DFT results

At the DFT (r2SCAN) level, trigonal CoPdAg2In (P3m1, No. 156) (+2.4% biaxial strain in the (0001) plane) shows a magnetization M of 0.43 Bohr magnetons per atom.
At the hybrid DFT (HSE06) level, trigonal Sm2CN2O2 (P-3m1, No. 164) shows a magnetization M of 1.43 Bohr magnetons per atom.
According to DFT (r2SCAN), hexagonal Y3Ni2RuAl3 (P-62m, No. 189) has a magnetization M of 0.00 Bohr magnetons per atom.
At the DFT (r2SCAN) level, KNpF6 (Fm-3m) shows a magnetization M of 0.25 Bohr magnetons per atom.
In experiments on HfFe2 (MgCu2 type, Fd-3m), the saturation moment per atom is 0.973 μB. At the DFT-PBEsol level, cubic HfFe2 (Fd-3m, No. 227) (spins tetrahedral) shows a magnetization M of 0.00 Bohr magnetons per atom.
At the r2SCAN+rVV10 level, monoclinic KBi2 (P2_1/m, No. 11) shows a magnetization M of 0.00 Bohr magnetons per atom.
When Fe3PtN (Pm-3m) is measured, the saturation moment per atom is 1.58 μB (fcc). At the DFT (r2SCAN) level, γ′-Fe3PtN shows a magnetization M of 1.75 Bohr magnetons per atom.
At the DFT (r2SCAN) level, tetragonal MnFe2PtNi2 (P4mm, No. 99) (-1% biaxial strain in the (001) plane) (remark: doubtful) shows a magnetization M of 0.00 Bohr magnetons per atom.
According to r2SCAN+rVV10, orthorhombic Be6BPO4N4 (Pmn2_1, No. 31) has a magnetization M of 0.00 Bohr magnetons per atom.
According to DFT (r2SCAN), cubic WMo2Cr (F-43m, No. 216) has a magnetization M of 0.07 Bohr magnetons per atom.
According to r2SCAN+rVV10, rhombohedral La4ScTe5 (R-3m, No. 166) has a magnetization M of 0.00 Bohr magnetons per atom.
At the r2SCAN+U level, orthorhombic NiFeO(PO4) (Pnma, No. 62) shows a magnetization M of 0.00 Bohr magnetons per atom.
At the r2SCAN+U level, CaCoP2O7 (P21/c) shows a magnetization M of 0.00 Bohr magnetons per atom.
According to DFT (r2SCAN), monoclinic Fe2PdPtTe8 (C2/m, No. 12) (+2% biaxial strain in the (001) plane) (remark: doubtful: the cells may be in different spin or electronic states, so their differences needn't come from the stated change) has a magnetization M of 0.33 Bohr magnetons per atom.
According to DFT (r2SCAN), orthorhombic NaPtUSe3 (Cmcm, No. 63) has a magnetization M of 0.00 Bohr magnetons per atom.
At the DFT (r2SCAN) level, hexagonal Hf18Si11N31 (P-62m, No. 189) shows a magnetization M of 0.00 Bohr magnetons per atom.